First-principles data

PET-OMat-S (machine-learned potential) run on tetragonal InMgPdTi [P4mm, tetragonal] finished: C44 = 44.52 GPa, Poisson's ratio (Voigt–Reuss–Hill average) = 0.295, aggregate compressional wave velocity VP = 4.329 km/s, polycrystalline transverse sound velocity = 2.333 km/s, θD^el = 292.8 K
MACE-MPA-0 (machine-learned potential) run on CaMg2Au2 [I4/mmm] finished: C44 = 15.14 GPa, Poisson's ratio (Voigt–Reuss–Hill average) = 0.369, aggregate compressional wave velocity VP = 3.099 km/s, polycrystalline transverse sound velocity = 1.410 km/s, θD^el = 167.0 K
MACE-MPA-0 (machine-learned potential) run on NiCrSb2 [P63/mmc], on the lattice of NiWSb2 finished: C44 = 52.28 GPa, Poisson's ratio (Voigt–Reuss–Hill average) = 0.321, aggregate compressional wave velocity VP = 3.472 km/s, polycrystalline transverse sound velocity = 1.783 km/s, θD^el = 222.2 K
PET-OMat-S (machine-learned potential) run on beta1-F6K2U finished: C44 = 13.20 GPa, Poisson's ratio (Voigt–Reuss–Hill average) = 0.322, aggregate compressional wave velocity VP = 3.744 km/s, polycrystalline transverse sound velocity = 1.917 km/s, θD^el = 253.4 K
MACE-MPA-0+D3(BJ) (machine-learned potential) run on hexagonal AsGaHRb [P6_3mc, hexagonal] finished: C44 = 22.36 GPa, Poisson's ratio (Voigt–Reuss–Hill average) = 0.246, aggregate compressional wave velocity VP = 3.784 km/s, polycrystalline transverse sound velocity = 2.197 km/s, θD^el = 256.1 K
EAM (force field) run on trigonal Al2CuNi [P3m1, trigonal] (remark: doubtful: it relaxed to a cell whose proportions differ from the given one's by over 8%) finished: C44 = 30.55 GPa, Poisson's ratio (Voigt–Reuss–Hill average) = 0.337, aggregate compressional wave velocity VP = 4.760 km/s, polycrystalline transverse sound velocity = 2.363 km/s, θD^el = 326.9 K
MACE-MPA-0 (machine-learned potential) run on rhombohedral Ga2HfMgO6 [R3, rhombohedral] finished: C44 = 61.76 GPa, Poisson's ratio (Voigt–Reuss–Hill average) = 0.307, aggregate compressional wave velocity VP = 6.131 km/s, polycrystalline transverse sound velocity = 3.237 km/s, θD^el = 486.7 K
PBEsol run on Mn7Ru [Im-3m] finished: C44 = 136.6 GPa, maximum local spin moment = 2.255 μ_B, Poisson's ratio (Voigt–Reuss–Hill average) = 0.349
EAM (force field) run on tetragonal Co5Ta4 [I4/mmm, tetragonal] finished: C44 = 120.9 GPa, Poisson's ratio (Voigt–Reuss–Hill average) = 0.351, aggregate compressional wave velocity VP = 4.625 km/s, polycrystalline transverse sound velocity = 2.216 km/s, θD^el = 312.0 K
Stillinger-Weber (force field) run on tetragonal Cd4HgSe5 [I-4m2, tetragonal] finished: C44 = 32.61 GPa, Poisson's ratio (Voigt–Reuss–Hill average) = 0.273, aggregate compressional wave velocity VP = 3.817 km/s, polycrystalline transverse sound velocity = 2.132 km/s, θD^el = 233.4 K
r2SCAN run on trigonal Al3As2Ga3Sb4 [P3m1, trigonal] finished: C44 = 27.88 GPa, Poisson's ratio (Voigt–Reuss–Hill average) = 0.256, estimated Vickers hardness (empirical correlation) = 5.111 GPa, aggregate compressional wave velocity VP = 4.676 km/s, polycrystalline transverse sound velocity = 2.680 km/s, θD^el = 294.7 K
PET-OMAD-S (machine-learned potential) run on tetragonal AuMoZn [P4mm, tetragonal] finished: C44 = 72.82 GPa, Poisson's ratio (Voigt–Reuss–Hill average) = 0.361, aggregate compressional wave velocity VP = 4.330 km/s, polycrystalline transverse sound velocity = 2.021 km/s, θD^el = 273.9 K
PBEsol run on CaYAgIn [F-43m] finished: C44 = 41.38 GPa, free-carrier plasma energy averaged over all directions = 4.404 eV, orientationally averaged ρλ figure of merit = 14.23 10⁻¹⁶ Ω m², Poisson's ratio (Voigt–Reuss–Hill average) = 0.310, aggregate compressional wave velocity VP = 3.885 km/s, polycrystalline transverse sound velocity = 2.038 km/s
PBEsol run on cubic C8Si7Sn [F-43m, cubic] finished: C44 = 210.0 GPa, Poisson's ratio (Voigt–Reuss–Hill average) = 0.188, estimated Vickers hardness (empirical correlation) = 24.63 GPa, aggregate compressional wave velocity VP = 10.45 km/s, polycrystalline transverse sound velocity = 6.479 km/s, θD^el = 956.7 K
SevenNet-l3i5 (machine-learned potential) run on tetragonal Al2GaIn2Sb5 [I-4m2, tetragonal] finished: C44 = 17.90 GPa, Poisson's ratio (Voigt–Reuss–Hill average) = 0.323, estimated Vickers hardness (empirical correlation) = 2.277 GPa, aggregate compressional wave velocity VP = 3.427 km/s, polycrystalline transverse sound velocity = 1.754 km/s, θD^el = 183.1 K
PET-OMat-S (machine-learned potential) run on tetragonal Li2NaRbS2 [P4mm, tetragonal] finished: C44 = 7.32 GPa, Poisson's ratio (Voigt–Reuss–Hill average) = 0.269, aggregate compressional wave velocity VP = 4.192 km/s, polycrystalline transverse sound velocity = 2.359 km/s, θD^el = 277.4 K
SevenNet-0 (machine-learned potential) run on 9R-BaGeO3 finished: C44 = 38.96 GPa, Poisson's ratio (Voigt–Reuss–Hill average) = 0.274, aggregate compressional wave velocity VP = 5.306 km/s, polycrystalline transverse sound velocity = 2.960 km/s, θD^el = 410.2 K
SevenNet-l3i5 (machine-learned potential) run on tetragonal CoTa3W2 [P4/mmm, tetragonal] finished: C44 = 60.25 GPa, Poisson's ratio (Voigt–Reuss–Hill average) = 0.400, aggregate compressional wave velocity VP = 4.372 km/s, polycrystalline transverse sound velocity = 1.785 km/s, θD^el = 238.1 K
PBEsol run on rhombohedral AlMo3Nb3Pt [R3, rhombohedral] finished: C44 = 115.8 GPa, Poisson's ratio (Voigt–Reuss–Hill average) = 0.320, aggregate compressional wave velocity VP = 5.846 km/s, polycrystalline transverse sound velocity = 3.005 km/s, θD^el = 398.0 K
SevenNet-l3i5+D3(BJ) (machine-learned potential) run on rhombohedral ClFGdI [R3m, rhombohedral] finished: C44 = 4.58 GPa, Poisson's ratio (Voigt–Reuss–Hill average) = 0.289
PET-OMat-S (machine-learned potential) run on tetragonal AlGeW [I4mm, tetragonal] finished: C44 = 143.8 GPa, Poisson's ratio (Voigt–Reuss–Hill average) = 0.285
PET-OMAD-S (machine-learned potential) run on hexagonal KLiTe [P6_3/mmc, hexagonal] finished: C44 = 13.31 GPa, Poisson's ratio (Voigt–Reuss–Hill average) = 0.193, aggregate compressional wave velocity VP = 3.265 km/s, polycrystalline transverse sound velocity = 2.014 km/s, θD^el = 212.3 K
MACE-MPA-0+D3(BJ) (machine-learned potential) run on K2Ca2SbAs [P4mm] finished: C44 = 7.58 GPa, Poisson's ratio (Voigt–Reuss–Hill average) = 0.299, aggregate compressional wave velocity VP = 3.865 km/s, polycrystalline transverse sound velocity = 2.068 km/s, θD^el = 212.5 K
SevenNet-l3i5 (machine-learned potential) run on tetragonal Mg6O2SiSn [P4/mmm, tetragonal] finished: C44 = 33.24 GPa, Poisson's ratio (Voigt–Reuss–Hill average) = 0.336, aggregate compressional wave velocity VP = 5.937 km/s, polycrystalline transverse sound velocity = 2.953 km/s, θD^el = 395.2 K